Calculated properties

Calculations on tetragonal TiRuNiAl (space group P4mm) with DFT-LDA yield a unit cell volume of 51.17 Å³, a number of atoms in the cell of 4 and a volume per atom of 12.79 Å³.
Calculations on rhombohedral Mg$_{4}$Zn$_{4}$S$_{5}$Se$_{3}$ (space group R3m) with DFT (PBEsol) yield a conventional cell volume (hexagonal axes) of 1059 Å³ and a number of atoms in the cell of 48.
Calculations on HfTiO4 (space group P-4m2) with DFT (PBEsol) yield a unit cell volume of 61.68 Å³ and a number of atoms in the cell of 6.
With r2SCAN+rVV10, we obtain for hexagonal Hf$_{3}$Al$_{3}$C$_{5}$ (space group P6$_{3}$/mmc) a unit cell volume of 259.8 Å³, a number of atoms in the cell of 22 and a volume per atom of 11.81 Å³.
With r2SCAN meta-GGA, we obtain for wurtzite-stannite Cu2ZnGeS4 (space group Pmn21) a unit cell volume of 296.5 Å³ and a number of formula units Z of 2.
Calculations on tetragonal Fe$_{4}$Ni$_{5}$ (space group I4/mmm) with r2SCAN meta-GGA yield a volume of the conventional unit cell of 199.4 Å³, a number of atoms in the cell of 18 and a volume per atom of 11.08 Å³.
Calculations on C14H14N4O6 (space group P-1) with rVV10 (remark: doubtful: the cell isn't fully relaxed) yield a unit cell volume of 334.3 Å³ and a number of atoms in the cell of 38.
Calculations on tetragonal LaNi$_{2}$P$_{2}$ (space group I4/mmm) with HSEsol yield a cell volume V of 147.2 Å³ and a number of atoms in the cell of 10.
With PET-OMat-S+D3(BJ) (machine-learned potential), we obtain for trigonal GaAlP$_{2}$ (space group P3m1) a unit cell volume of 80.94 Å³ and a number of formula units Z of 1.
Calculations on Mn2Fe3Ni3 (space group Pmm2) with DFT (PBEsol) (remark: doubtful) yield a volume of the unit cell (8 atoms) of 84.31 Å³ and a volume per atom of 10.54 Å³.
Calculations on orthorhombic Zr$_{3}$O$_{5}$Te (space group Pmmn) with r2SCAN+rVV10 yield a unit cell volume (Z = 2) of 250.4 Å³ and a volume per atom of 13.91 Å³.
Calculations on Al3InN4 (space group I4/mmm) with PET-OMat-S (machine-learned potential) yield a cell volume V of 155.4 Å³ and a number of formula units Z of 2.
With DFT (PBEsol), we obtain for tetragonal Co$_{5}$Cu$_{3}$Be$_{6}$ (space group P4/mmm) a unit cell volume (14 atoms) of 126.8 Å³.
With DFT (PBEsol), we obtain for monoclinic Mg$_{2}$STe (space group Cm) a conventional cell volume of 877.4 Å³, a number of formula units Z of 8 and a volume per atom of 27.42 Å³.
Calculations on hexagonal MgAu$_{8}$ (space group P$\bar{6}$2m) with r2SCAN meta-GGA yield a conventional cell volume of 314.8 Å³ and a number of formula units Z of 2.
Calculations on Cu2Se (space group Cmcm) with r2SCAN meta-GGA yield a cell volume V of 213.9 Å³ and a number of formula units Z of 4.
Calculations on Mg4YPt5 (space group P4/mmm) with MACE-MPA-0 (machine-learned potential) yield a cell volume of 169.8 Å³, a number of atoms in the cell of 10 and a volume per atom of 16.98 Å³.
Calculations on Nb4W2Si3Ge (space group Amm2) with PET-MAD-S 1.6 (machine-learned potential) yield a volume of the unit cell of 308.2 Å³ and a number of atoms in the cell of 20.
With DFT (PBEsol), we obtain for orthorhombic BaPbTi$_{2}$O$_{6}$ (space group Pmm2) a unit cell volume of 126.5 Å³, a number of atoms in the cell of 10 and a volume per atom of 12.65 Å³.
With Hartree-Fock, we obtain for trigonal Ga$_{3}$Al$_{3}$P$_{4}$N$_{2}$ (space group P3m1) a unit cell volume of 209.7 Å³ and a number of formula units Z of 1.
With DFT (PBEsol), we obtain for monoclinic FeNiSe$_{4}$ (space group P2$_{1}$/c) a unit cell volume of 191.9 Å³, a number of formula units Z of 2 and a volume per atom of 15.99 Å³.
Calculations on BiSc3Se6 (space group C2/m) with HSE06 hybrid DFT yield a unit cell volume of 531.0 Å³ and a number of atoms in the cell of 20.
With PET-OMAD-S (machine-learned potential), we obtain for orthorhombic Ti$_{4}$PdPt$_{3}$Sn$_{2}$Si$_{2}$ (space group Cmm2) a conventional cell volume of 430.4 Å³ and a number of atoms in the cell of 24.
With r2SCAN+rVV10, we obtain for orthorhombic Na$_{2}$PtSe$_{2}$ (space group Cmc2$_{1}$) a cell volume V (20 atoms) of 440.8 Å³ and a volume per atom of 22.04 Å³.
Calculations on cubic V$_{3}$RuN (space group Pm$\bar{3}$m) with HSE12s yield a volume of the conventional unit cell (Z = 1) of 56.99 Å³.
With r2SCAN meta-GGA, we obtain for NbNi2CoAl2 (space group Pmma) a cell volume of 149.0 Å³ and a number of atoms in the cell of 12.
With r2SCAN meta-GGA, we obtain for trigonal SrGe$_{3}$O$_{6}$ (space group P$\bar{3}$1c) a cell volume V of 257.0 Å³ and a number of formula units Z of 2.
Calculations on tetragonal HfRuSe₄ (space group P4/mmm, no. 123) with PW91 yield a conventional cell volume (6 atoms) of 126.2 Å³.
Calculations on triclinic YSiTe$_{3}$ (space group P$\bar{1}$) with r2SCAN+rVV10 yield a unit-cell volume of 336.8 Å³ and a number of formula units Z of 2.
With DFT (PBEsol), we obtain for rhombohedral Li$_{2}$TaNbO$_{6}$ (space group R3) a volume of the conventional unit cell (hexagonal axes, 30 atoms) of 317.1 Å³.
Calculations on L1₁-ordered PtCu with vdW-DF-cx yield a unit cell volume (hexagonal axes) of 81.37 Å³, a number of formula units Z of 3 and a volume per atom of 13.56 Å³.
With r2SCAN+D3(BJ), we obtain for triclinic C$_{17}$H$_{10}$N$_{5}$O$_{8}$Te$_{4}$ (space group P$\bar{1}$) a unit-cell volume of 1124 Å³ and a number of formula units Z of 2.